{"compound": "C20H28N2O10", "space_group": "P-1", "method": "r2SCAN meta-GGA", "r2SCAN band gap before spin-orbit correction [eV]": 3.69}
{"compound": "TcKF8", "space_group": "P4/nmm", "method": "r2SCAN meta-GGA", "r2SCAN band gap before spin-orbit correction [eV]": 1.18}